When LiGaSn2N4 [I-42m] (temperature: 300) is calculated with Boltzmann equation in PET-MAD, on a structure that the potential relaxed and DFT didn't, the share of the heat-carrying phonons' scattering that is by four-phonon collisions at 300 K by the Boltzmann equation in a learned potential is 3.4 %, the free path beyond which half of the heat is carried at 300 K by the Boltzmann equation in a learned potential is 163.8 nm, the lattice thermal conductivity along a at 300 K by the Boltzmann equation in a learned potential is 49.00 W/(m K), the lattice thermal conductivity along b at 300 K by the Boltzmann equation in a learned potential is 49.00 W/(m K) and the lattice thermal conductivity along c at 300 K by the Boltzmann equation in a learned potential is 39.45 W/(m K).